Simulation summary

With r2SCAN with HSE06 band edges, we obtain for interstitial H in PtSnTe (Pca21) (in the growth that favours it most) a ΔEf(q = +1) with the Fermi energy at the VBM of 1.08 eV and a ΔEf(q = 0) with the Fermi energy at the VBM of 1.24 eV. Calculations on Lu2GeO5 (C2/c) with r²SCAN yield an E_hull of 19 meV atom⁻¹, a cohesion energy of 6.48 eV atom⁻¹ and a ρ of 7.73 g/cm3. With r²SCAN, we obtain for Ba2In2O6Sr (I4/mmm) (at 300 K) a lattice thermal conductivity κL of 2.3 W m-1 K-1, an isotopically pure lattice thermal conductivity of 2.3 W m-1 K-1, a polycrystalline lattice thermal conductivity (100 nm grain size) of 1.9 W m-1 K-1, a lattice thermal diffusivity αL of 1.0 mm²/s, a CV/V of 2.16 MJ/(m³ K) and a heat-capacity-weighted anharmonic phonon linewidth as a percentage of frequency of 5.4. With r²SCAN, we obtain for L21 AlCo2Mn a compression modulus of 198 GPa. Calculations on cubic H2Ho with r²SCAN yield an ε2^inter(3 eV) of 7.3 and an ε2^inter(5 eV) of 4.6. With dielectric-dependent PBE0, we obtain for Ge covered by amorphous Sr0.7Ga0.3O1.15 (remark: a learned potential made the glass; this method failed its lab check) a calculated gate dielectric bandgap of 4.996 eV. Calculations on ScAl3C3(0001) on top of InGaO3(0001) with r2SCAN+rVV10 yield an ideal work of separation of 3.02 J m⁻², a minimum interfacial distance of 2.03 Å and a dipole potential step across the interface of -2.53 eV. Calculations on ScAl3Ge3 (R-3) with HSE yield a calculated energy gap of 0.00 eV.